Computed values

YbGa₂Al₂ (I4/mmm), neutral V_{Ga} center, 25-atom supercell
functional: r2SCAN+SOC
DOS near EF (about ±0.4 eV): 1.890 states/eV per atom

NiAs-type TiSe (P63/mmc), Al substituting for Ti, 1 in 18
functional: MS1
remark: doubtful: the cells may differ in a second way, such as a distortion that only some of them made, so their differences needn't come from the stated change
DOS near EF (about ±0.4 eV): 0.712 states/eV per atom

Mg₇Al (I4/mmm), neutral V_{Mg} center (next to 12 Mg), 40-atom supercell
functional: vdW-DF-cx
DOS near EF (about ±0.4 eV): 0.453 states/eV per atom

Sr₃Zn₂Sn₂ (C2/m), Y_{Sr} center (12-fold site), substituted fraction x = 1/15
functional: r2SCAN+rVV10
DOS near EF (about ±0.4 eV): 0.424 states/eV per atom

CaAs (P6̄2m), +1% strain applied along the [0001] axis
functional: DFT (LDA)
DOS near EF (about ±0.4 eV): 0.153 states/eV per atom

LaIr (P6₃/mmc)
functional: BEEF-vdW
DOS near EF (about ±0.4 eV): 0.452 states/eV per atom

Ti4S2Se5Te (P3m1)
functional: r2SCAN+D3(BJ)
DOS near EF (about ±0.4 eV): 0.352 states/eV per atom

Hf₂TaWSi₂ (Pmn2₁), 2/2 superlattice
functional: DFT-PBEsol
DOS near EF (about ±0.4 eV): 0.271 states/eV per atom

V₆AlSn (Pm3̄)
functional: DFT-r2SCAN
DOS near EF (about ±0.4 eV): 1.361 states/eV per atom

Mg₄LaZn₈ (C2/m)
functional: vdW-DF
DOS near EF (about ±0.4 eV): 0.297 states/eV per atom

TiBrCl2 (P1)
functional: rVV10
DOS near EF (about ±0.4 eV): 0.587 states/eV per atom
spin polarization near EF: 87.22 %
frequency of the highest optical mode at Γ in the computed cell: 347.4 cm-1
largest single-site spin moment (m_max): 0.815 μB

Mg₄Ta₃TiN₈ (R3̄m), neutral Ti_{Mg} center (site 1 of 2), 32-atom supercell
functional: DFT-HSE06
DOS near EF (about ±0.4 eV): 0.231 states/eV per atom

InAlP₂ (C2/m)
functional: MS-B86bl
DOS near EF (about ±0.4 eV): 0.406 states/eV per atom

Sc4BiSb2 (I-42d), neutral H interstitial, 28-atom cell
functional: OFR2
DOS near EF (about ±0.4 eV): 0.907 states/eV per atom

Sc₃IrGaAl₂SnGe (Ima2)
functional: DFT-r2SCAN
DOS near EF (about ±0.4 eV): 0.310 states/eV per atom

HfNbSe4 (P2/m)
functional: r2SCAN+D3(BJ)
DOS near EF (about ±0.4 eV): 0.436 states/eV per atom